| Formula | Symmetry | Theory | Result |
|---|---|---|---|
| C4H6ON2S2 | P-1 | r²SCAN+rVV10 | number of 2p electrons per carbon atom in filled states 2.6; centroid of the occupied C 2p PDOS (E_VBM = 0) -5.51 eV; number of 1s electrons per hydrogen atom in filled states 0.7; centroid of the occupied H 1s PDOS (E_VBM = 0) -5.87 eV; number of 2p electrons per oxygen atom in filled states 4.3; centroid of the occupied O 2p PDOS (E_VBM = 0) -5.49 eV |
| Cu2GaBSe4 | I-4 | r²SCAN | number of 3d electrons per copper atom in filled states 9.8; centroid of the occupied Cu 3d PDOS (E_VBM = 0) -1.95 eV; number of 4s electrons per gallium atom in filled states 1.1; centroid of the occupied Ga 4s PDOS (E_VBM = 0) -7.98 eV; number of 4p electrons per gallium atom in filled states 1.8; number of 2p electrons per boron atom in filled states 2.3 |
| CoNbS2 | P21/c | r²SCAN | number of 3d electrons per cobalt atom in filled states 7.8; centre of gravity of the occupied Co 3d states with respect to the Fermi energy -2.26 eV; number of 4d electrons per niobium atom in filled states 4.2; centre of gravity of the occupied Nb 4d states with respect to the Fermi energy -3.41 eV; number of 3p electrons per sulfur atom in filled states 4.5; centre of gravity of the occupied S 3p states with respect to the Fermi energy -4.99 eV |
| YSc3O6 | Ia-3 | r²SCAN | number of 4d electrons per yttrium atom in filled states 1.2; centroid of the occupied Y 4d PDOS (E_VBM = 0) -2.46 eV; number of 3d electrons per scandium atom in filled states 1.2; centroid of the occupied Sc 3d PDOS (E_VBM = 0) -2.28 eV; number of 2p electrons per oxygen atom in filled states 5.0; centroid of the occupied O 2p PDOS (E_VBM = 0) -1.80 eV |
| Sn₂SbCl₇ | #15 | r²SCAN+rVV10 | number of 5s electrons per tin atom in filled states 1.9; centroid of the occupied Sn 5s PDOS (E_VBM = 0) -4.08 eV; number of 5p electrons per tin atom in filled states 1.4; number of 5s electrons per antimony atom in filled states 1.9; centroid of the occupied Sb 5s PDOS (E_VBM = 0) -7.43 eV; number of 5p electrons per antimony atom in filled states 2.0 |
| Rh₄AgIn₅ intermetallic | #123 | r²SCAN | number of 4d electrons per rhodium atom in filled states 8.5; centre of gravity of the occupied Rh 4d states with respect to the Fermi energy -2.50 eV; number of 4d electrons per silver atom in filled states 9.8; centre of gravity of the occupied Ag 4d states with respect to the Fermi energy -5.57 eV; number of 5s electrons per indium atom in filled states 1.0; centre of gravity of the occupied In 5s states with respect to the Fermi energy -6.95 eV |
| ScMgNiGa intermetallic | #216 | r²SCAN | number of 4p electrons per gallium atom in filled states 3.0; centre of gravity of the occupied Ga 4p states with respect to the Fermi energy -2.62 eV |
| Sr₂CoSbO₆ | #14 | r²SCAN+U | number of 2p electrons per oxygen atom in filled states 5.2; centroid of the occupied O 2p PDOS (E_VBM = 0) -2.13 eV |